Calculated properties

Nb₂VS₄ (space group Pmma, #51) was studied in r2SCAN+rVV10, where its unit cell volume equals 238.4 Å³ and its number of atoms in the cell equals 14.
Cr3Mn5O12 (space group R-3) was studied in PBE+U, where its unit cell volume (hexagonal axes, Z = 3) equals 616.2 Å³.
GaAlN₂ (space group P3m1, #156) was studied in PBE+D3, where its unit cell volume (4 atoms) equals 45.14 Å³.
Ba2Mn2Sb3Bi (space group I4mm) was studied in DFT-PBE, where its cell volume V equals 500.5 Å³, its number of formula units Z equals 2 and its volume per atom equals 31.28 Å³.
Au₃Ni (space group P6₃/mmc, #194) was studied in AM05, where its conventional cell volume equals 122.6 Å³ and its number of atoms in the cell equals 8.
Nb₂Mn₃Ir (space group P6₃/mmc, #194) was studied in DFT-r2SCAN, where its unit cell volume (12 atoms) equals 178.4 Å³.
hcp Sr was studied in DFT-r2SCAN, where its cell volume (2 atoms) equals 114.2 Å³ and its volume per atom equals 57.12 Å³.
Within DFT-r2SCAN, CoFeRhSe₄ (space group P4₁22, #91) is found to have a unit cell volume of 535.1 Å³ and a number of atoms in the cell of 28.